Simulation summary

Within rev-vdW-DF2, Pd3AlPb2Br2 (palladium aluminum lead bromide) (#44) is found to have a volume of the unit cell of 389.4 Å³ and a number of formula units Z of 2.

Within DFT (LDA), Fe3TlTe3 (iron thallium telluride) (#176) is found to have a volume of the unit cell (14 atoms) of 299.9 Å³ and a volume per atom of 21.42 Å³.